DFT results

r²SCAN+rVV10 predicts that BeKScTe3 (Cmcm, #63) has a nearest neighbours (Be–Te) of 2.46 Å, a nearest neighbours (Sc–Te) of 2.91 Å and a nearest neighbours (K–Te) of 3.51 Å. r2SCAN gives PtRu3Sc4 (R-3m, #166) a nearest neighbours (Sc–Ru) of 2.72 Å and a nearest neighbours (Sc–Pt) of 2.80 Å. r2SCAN gives Cu14GaSi (Amm2, #38) a nearest neighbours (Cu–Cu) of 2.50 Å, a nearest neighbours (Cu–Ga) of 2.53 Å and a nearest neighbours (Cu–Si) of 2.53 Å. r2SCAN gives CoSi3Zr (Cmmm, #65) a nearest neighbours (Co–Si) of 2.15 Å and a nearest neighbours (Zr–Si) of 2.85 Å. r2SCAN predicts that AlNbPdPt (P4mm, #99) has a nearest neighbours (Pd–Al) of 2.58 Å, a nearest neighbours (Pt–Al) of 2.61 Å and a nearest neighbours (Nb–Nb) of 2.87 Å. r²SCAN+rVV10 gives Ca3SnCl2 (Immm) a nearest neighbours (Ca–Sn) of 2.98 Å and a nearest neighbours (Ca–Cl) of 2.99 Å. r2SCAN predicts that Ru3ScZr2 (P4/mmm, #123) has a nearest neighbours (Zr–Ru) of 2.77 Å and a nearest neighbours (Sc–Ru) of 2.82 Å. r2SCAN predicts that ClF4Fr (C2/c, #15) has a nearest neighbours (Cl–F) of 1.81 Å and a nearest neighbours (Fr–F) of 3.19 Å.